Computed values

r2SCAN run on (010)-oriented CoAsS surface in Pca21, orthorhombic, d_slab = 11.0 Å finished: surface ionization potential (IP) = 5.06 eV
HSE06 with spin–orbit coupling run on ordered Hg0.5Zn0.5Te in P-4m2, tetragonal, holes finished: maximum S²σ/τ at 300 K = 4.8 ×10¹⁰ W/(m K² s), maximum S²σ/τ at 600 K = 15 ×10¹⁰ W/(m K² s), maximum S²σ/τ at 900 K = 28 ×10¹⁰ W/(m K² s)
r²SCAN+rVV10 run on PdCoO2(01-12) on top of CoGa(110) finished: interfacial work of separation = 2.29 J m⁻², shortest nearest-neighbour distance across the interface = 1.89 Å, Φ(film) − Φ(substrate) = 0.10 eV
r2SCAN run on (10-11)-oriented hexagonal MgB2 surface finished: WF = 3.55 eV